Ta4CoP (P4/mcc) by PBEsol + SOC -> ħω_p 1.5 eV, rms electron speed at EF 0.19 ×10⁶ m/s, electron–phonon coupling-weighted log-average phonon energy ħω_log 17 meV, coupling-weighted RMS phonon energy 20 meV, product λ⟨ω²⟩ of electron-phonon coupling strength and mean-square phonon energy 120 meV², median phonon energy weighted by α²F(ω)/ω 15 meV
CsGaH4 (Pnma) by r2SCAN -> VB1–VB2 splitting 0.00 eV
PbBi2Te4 (C2/c) by r²SCAN+rVV10 -> theoretical density 7.43 g/cc, E_compound − E_competing phases 16 meV atom⁻¹, cohesive energy of the solid 2.92 eV/atom [measured: PbBi2Te4 (trigonal, R-3m): density 7.93 g/cm³ (X-ray density)]
Mn3WN4 (Pmn21) by r2SCAN -> modulus of elasticity in shear 44 GPa, E 120 GPa
Ga3BN2P2 (P3m1) by r²SCAN+D3(BJ) -> average volume per atom 13 Å3/atom
PaHfW (P3m1) by r2SCAN -> theoretical density 16.24 g/cc, cohesive energy of the solid 6.68 eV/atom, DOS at EF 1.227 per eV per atom
Ti4B2SnPb (P2/m) by PBEsol -> density of states N(E) averaged over approximately EF ± 0.2 eV 0.357 states/eV per atom, G_Hill 73.70 GPa, VRH Young's modulus 182.5 GPa, Hill-averaged Poisson ratio 0.238, longitudinal wave velocity of the polycrystalline aggregate 5.533 km s⁻¹, speed of sound (shear waves, polycrystal) 3.244 km s⁻¹
Sr3GeO5 (P4/ncc) by r2SCAN -> bulk modulus B 54 GPa
KCu2O2 (Cmcm) by r²SCAN+U (remark: the magnetic order is undecided) -> maximum magnetic moment on an individual atom 0.60 Bohr magnetons, saturation magnetization 0.16 T, energy change from FM to the most stable non-FM ordering -1 meV per magnetic atom
BaMg3Sn2 (C2/m) by HSE06 + SOC -> smallest eigenvalue of the σ/τ tensor at zero doping and 300 K 41 ×10¹⁸ per Ω m s, smallest eigenvalue of the σ/τ tensor at zero doping and 600 K 46 ×10¹⁸ per Ω m s, smallest eigenvalue of the σ/τ tensor at zero doping and 900 K 46 ×10¹⁸ per Ω m s
Cs4Co2Mo2N7 (P-1) by HSE06 -> calculated direct band gap 1.52 eV
WMo3CrC5 (Amm2) by vdW-DF-cx -> calculated energy band gap 0.0 eV
YCuZnGe2 (I-4m2) by r2SCAN -> bare plasma frequency ωpl 4.83 eV, Fermi velocity vF (rms) 5.49 ×10⁵ m/s, ρ0λ product 13.1 ×10⁻¹⁶ Ω m², minimum plasma frequency 4.17 eV, maximum plasma energy ħω_p 5.93 eV, resistivity scaling figure of merit ρλ for the best axis 8.03 ×10⁻¹⁶ Ω m²
Ag7Au3Sn (P3m1) by r2SCAN -> average interband ε₂ between 800 and 2500 nm 53
K2TlCrBr6 (P21/c) by r²SCAN+U+rVV10 -> hole effective mass at 10 degrees from the direction perpendicular to the ab plane 2.4 m_e, hole eff. mass (10° from a) 3.2 m_e, m*h,b 3.6 m_e
SiO2-Y2O3-MgO glass (molar ratio 67.5:22.7:9.8) by a learned potential -> mass per unit volume 3.473 g/cc, atomic number density 73.311 atoms/nm³, average cation coordination number 5.017
Mn2PdO6 (C2/m) by r²SCAN+U+rVV10 -> magnetic moment per atom 0.0 μB per atom
LiEuPSe4 (Ama2) by r²SCANh (remark: in its own antiferromagnetic order) -> magnetic moment per atom 0.0 μB per atom
C6H12N2O2S (P-1) by r²SCAN+rVV10 -> electron band mass 1.90 m_e
RuSiP3O11 (R-3c), neutral ruthenium vacancy (VRu), in the ruthenium-rich limit by r2SCAN -> E_f (unrelaxed) 6.55 eV, change in total magnetic moment 0.1 Bohr magnetons
NiIrCu14 (Amm2) by r2SCAN -> per-atom electron population of the occupied Ni(3d) states 8.9, mean energy of the filled nickel 3d states measured from the Fermi level -1.56 eV, per-atom electron population of the occupied Ir(5d) states 8.3, mean energy of the filled iridium 5d states measured from the Fermi level -2.88 eV, per-atom electron population of the occupied Cu(3d) states 9.8, mean energy of the filled copper 3d states measured from the Fermi level -2.97 eV
hafnium zirconate (P21/c) by r2SCAN -> unsigned quadrupole coupling constant (QCC) of Zr 31.3 MHz, highest NQR transition frequency for Zr 8.78 MHz
ZrNiSb (Pnma) by r2SCAN (remark: metallic, and in good metals electrons carry most of the heat) -> K/μ 2.46, longitudinal wave velocity 5.15 km s⁻¹, vt 2.64 km s⁻¹, average speed of sound 2.96 km s⁻¹, Debye temperature 338 K, lower limit of lattice thermal conductivity 0.85 W/mK
Y4PdAl12 (Im-3m) by r2SCAN -> average atomic basin volume of yttrium from Bader analysis 16.0 Å^3, average atomic basin volume of palladium from Bader analysis 31.6 Å^3, average atomic basin volume of aluminum from Bader analysis 18.8 Å^3
Cu4MoO5 (I-4) by a fit to the RPA's screening (on r²SCAN's bands) -> reciprocal screening length 1.32 Å⁻¹
Ba3CoScO6 (R-3c) by r²SCAN+U shifted to the HSE06 gap -> refractive index at 589 nm (E ⊥ c) 2.08, c-axis refractive index at 589 nm 2.18
CeSc2Br6 (C2/m) by r²SCAN+rVV10 -> per-atom electron population of the occupied Ce(5d) states 2.0, normalized first moment of the occupied Ce 5d projected density of states about the VBM -3.25 eV, per-atom electron population of the occupied Ce(4f) states 1.3, normalized first moment of the occupied Ce 4f projected density of states about the VBM -0.18 eV, per-atom electron population of the occupied Sc(3d) states 1.7, normalized first moment of the occupied Sc 3d projected density of states about the VBM -2.97 eV
CrCoB (Pnma) by r2SCAN -> nearest-neighbour Co–B distance 2.01 Å, nearest-neighbour Cr–B distance 2.31 Å
rock-salt YN (Fm-3m) by HSE06 + SOC -> thermopower S (undoped, T = 600 K) -382 μV K⁻¹, thermopower S (undoped, T = 900 K) -255 μV K⁻¹
Ca3GaSi3 (Imm2) by r2SCAN -> imaginary part of the dielectric constant due to interband transitions at 0.5 eV 18, imaginary part of the dielectric constant due to interband transitions at 0.75 eV 19, imaginary part of the dielectric constant due to interband transitions at 1 eV 19, imaginary part of the dielectric constant due to interband transitions at 1.25 eV 14, imaginary part of the dielectric constant due to interband transitions at 1.5 eV 9.5, imaginary part of the dielectric constant due to interband transitions at 2 eV 7.0
Sr2Cu7Al12 (P-3) by r2SCAN -> Fermi-level DOS projected onto Sr 4d orbitals (per eV per Sr atom) 0.33, Fermi-level DOS projected onto Cu 3d orbitals (per eV per Cu atom) 0.070, Fermi-level DOS projected onto Al 3p orbitals (per eV per Al atom) 0.30
zinc-blende ZnSe, +1% uniaxial deformation along [110] by LDA -> calculated minimum vertical band gap 0.958 eV [measured: unstrained ZnSe (F-43m): band gap 2.6 eV (0 K)]